Computed values

| Crystal | Symmetry | Case | Functional | Result |
|---|---|---|---|---|
| Sr2AlNbO6 | Fm-3m | -1% biaxial strain in the (001) plane | MACE-MPA-0 (machine-learned potential) | elastic strain energy 2.390 meV per atom; half-trace of the in-plane stress tensor (compression negative) -3.206 GPa |
| KNaTl2I4 | P2/m | -3% uniaxial strain along [100] | SevenNet-l3i5 (machine-learned potential) | elastic strain energy 0.954 meV per atom; axial stress under uniaxial loading (tensile positive) -0.229 GPa |
| FeCo3Pt | P21/m, monoclinic | -0.75% biaxial strain in the (001) plane | PET-OMat-S (machine-learned potential) | elastic strain energy 1.007 meV per atom; half-trace of the in-plane stress tensor (compression negative) -1.828 GPa |
| hafnon (hafnium silicate) | - | -3% uniaxial strain along [110] | r2SCAN | elastic strain energy 5.241 meV per atom; axial stress under uniaxial loading (tensile positive) -5.123 GPa |
| Ruddlesden–Popper Sr4Ti3O10 | - | +3% shear strain between [110] and [001] | r2SCAN | elastic strain energy 3.231 meV per atom; shear stress 2.721 GPa |
| K2NiF4-type dicalcium silicate | - | +1% biaxial strain in the (100) plane | PBEsol | elastic strain energy 2.087 meV per atom; half-trace of the in-plane stress tensor (compression negative) 3.206 GPa |
| In3BN3P | P3m1, trigonal | -1% biaxial strain in the (11-20) plane | PBEsol | elastic strain energy 2.492 meV per atom; half-trace of the in-plane stress tensor (compression negative) -2.780 GPa |
| KBrCl2 | R-3m, rhombohedral | +1.5% shear strain between [1-100] and [0001] | LDA | elastic strain energy -0.007 meV per atom; shear stress -0.007 GPa |
| FeCo2PdN | P4/mmm | +2.25% shear strain between [110] and [001] | MACE-MPA-0 (machine-learned potential) | elastic strain energy 1.646 meV per atom; shear stress 2.148 GPa |
| Cu2Al3 | P-3m1, trigonal | +3.6% shear strain between [11-20] and [0001] | EAM (force field) | elastic strain energy 5.683 meV per atom; shear stress 3.569 GPa |
| Al5C3N | P63mc | -1% biaxial strain in the (0001) plane | PET-MAD-S 1.6+D3(BJ) (machine-learned potential) | elastic strain energy 3.047 meV per atom; half-trace of the in-plane stress tensor (compression negative) -4.399 GPa |
| ordered Sc0.5In0.5N | P-4m2, tetragonal | +1.5% uniaxial strain along [001], other dimensions held | r2SCAN | elastic strain energy 1.576 meV per atom; axial stress under uniaxial loading (tensile positive) 2.556 GPa |